Simulation summary

Cs$_5$CuSb$_2$ in R-3m, no. 166; DFT-PBEsol (remark: doubtful); static ε$_r$ 16.1
Zn3FeInO6 in R3m; r2SCAN+U and HSE06; static ε$_r$ 10.6
ordered Hg$_{0.5}$Zn$_{0.5}$S in Pmn2$_1$, no. 31; DFT-r2SCAN; static ε$_r$ 13.9
AgS$_2$ in Cc, no. 9; DFT-PBEsol; static ε$_r$ 11.3
CuAl$_3$As$_2$Te$_2$ in P-4m2, no. 115; DFT-PBEsol (remark: doubtful); static ε$_r$ 11.8
PbHfO$_3$ in R-3, no. 148; DFT-PBEsol; static ε$_r$ 16.7; vs experiment: PbHfO3 (perovskite): static permittivity 100
La$_3$InS$_6$ in Cmc2$_1$, no. 36; r2SCAN and r2SCAN+rVV10; static ε$_r$ 13.2
Zn$_2$SiO$_4$-V; DFT-r2SCAN; static ε$_r$ 11.7; vs experiment: Zn2SiO4 (willemite, R-3): static permittivity 6.6 (ceramic, millimetre-wave frequency)
DyAgSe$_2$ in P2$_1$2$_1$2$_1$, no. 19; DFT-r2SCAN; static ε$_r$ 16.9
Ta$_{12}$MoO$_{33}$ in C2, no. 5; DFT-r2SCAN; static ε$_r$ 30.7
Cd$_2$BeO$_3$ in Cmc2$_1$, no. 36; DFT-r2SCAN; static ε$_r$ 11.2
NaAg$_2$InCl$_6$ in R3, no. 146; DFT-PBEsol; static ε$_r$ 8.9
YGa$_3$N$_4$ in Pmm2, no. 25; DFT-PBEsol; static ε$_r$ 12.3
Hf$_3$O$_3$N$_2$ in Cm, no. 8; DFT-r2SCAN; static ε$_r$ 16.9
MgP2 in Pna21; HSEsol; static ε$_r$ 8.2
RbAg3Te2 in P-3m1, +1.6% biaxial strain in the (0001) plane; DFT-r2SCAN; static ε$_r$ 7.0
HgBeSe$_2$ in I-42d, no. 122; DFT-r2SCAN; static ε$_r$ 15.5
BAsO$_4$ in F-43m, no. 216; DFT-r2SCAN; static ε$_r$ 6.1
CsKRb2Br4F4 in Amm2; r2SCAN+D4; static ε$_r$ 10.1
Mg$_2$Zn$_2$S$_3$Te in Amm2, no. 38, under uniaxial strain of -1.2% in the [010] direction; DFT-PBEsol (remark: doubtful); static ε$_r$ 8.8
NiNbO$_4$ in I4$_1$md, no. 109; r2SCAN+U and HSE06; static ε$_r$ 66.2
wurtzite MgSe, under biaxial strain of +2% in the (0001) plane, other dimensions fixed; DFT-r2SCAN; static ε$_r$ 7.1
monoclinic Ga$_2$Se$_3$, (001) plane strained biaxially by +1.6%; DFT-PBEsol (remark: doubtful); static ε$_r$ 12.1